First-principles data

| crystal | space group | method | result |
|---|---|---|---|
| Sr2IrO4 | #139 | r²SCAN | cell volume 193.8 Å³; number of atoms in the cell 14 |
| Al2WO5 | #123 | r²SCAN | cell volume 89.28 Å³; number of atoms in the cell 8; volume per atom 11.16 Å³ |
| LiPuI3 | P21/m | r²SCAN+rVV10 | cell volume 363.8 Å³; number of formula units Z 2; volume per atom 36.38 Å³ |
| Mg4STe3 | #8 | rMS-RPBEl | cell volume 507.4 Å³; number of atoms in the cell 16 |